Calculated properties

1. rhombohedral Re2Ba6N6O [R-3, #148]: HSE06 total magnetic moment per formula unit 0.02 μB
2. Mn2CoSb [F-43m]: LDA (remark: other calculations of this phase find no net moment) net moment per formula unit 4.01 μB
3. cubic SnNiCo2 [Fm-3m, #225]: LDA (remark: another spin order may be lower) magnetic moment per formula unit 1.92 μB
4. tetragonal GeVO4 [I4_1md, #109]: r2SCAN+U magnetic moment 0.00 μB/formula unit
5. rhombohedral UBi3Rb3S8 [R-3m, #166]: r2SCAN+rVV10 magnetic moment per formula unit 0.00 μB
6. BaLa5Ga3 [P21/m]: r²SCAN net moment per formula unit 0.00 μB
7. tetragonal WGdRa2O6 [I4/mmm, #139]: r2SCAN+U net magnetic moment 0.00 μB per formula unit
8. monoclinic C12H20CoN6O8S2 [C2/m, #12]: r2SCAN+rVV10 net magnetic moment 3.00 μB/formula unit
9. monoclinic Al2MgSiC3 [P2_1/c, #14]: HSEsol total magnetic moment per formula unit 0.00 Bohr magnetons
10. rhombohedral Mo2Ba3O9 [R-3c, #167]: r²SCAN magnetic moment 0.00 μB/formula unit
11. monoclinic Ni2TeO3Cl2 [P2_1/m, #11]: r2SCAN+U total magnetic moment per formula unit 0.00 Bohr magnetons
12. cubic GaPtCoMn [F-43m, #216]: LDA total magnetic moment per formula unit 4.93 μB